Simulation summary

With r²SCAN, we obtain for the (110) surface of zinc-blende AlAs [F-43m] (remark: on (110), next to Al and As) a barrier to splitting adsorbed H2 in r2SCAN of 0.87 eV, a barrier to splitting gaseous H2 in r2SCAN of 0.81 eV, an energy of H2's fragments side by side in r2SCAN of -0.18 eV and a transition-state energy for splitting H2 in r2SCAN of 0.81 eV.
With r²SCAN, we obtain for Ga1 Rh12 Sb11 Se12 (10-11) [P3, No. 143] (remark: on the GaSb2Se3 side of (10−11), next to Rh) a barrier to splitting adsorbed H2 in r2SCAN of 0.02 eV, a transition-state energy for splitting H2 in r2SCAN of -0.73 eV and an energy of H2's fragments side by side in r2SCAN of -0.84 eV.
Calculations on N5 Y4 Zr1 (001) [I4/m, No. 87] with r²SCAN (remark: on (001), next to N and Y) yield a barrier to splitting adsorbed H2 in r2SCAN of 0.45 eV, a barrier to splitting gaseous H2 in r2SCAN of 0.335 eV, an energy of H2's fragments side by side in r2SCAN of -0.03 eV and a transition-state energy for splitting H2 in r2SCAN of 0.33 eV.